Calculated properties

Crystal  Space group  Method  Mean width of the phonons, as a share of their frequency, in r2SCAN at 300 K [%]
Cs4B6Sb11  R3, #146  Boltzmann equation in r²SCAN  3.4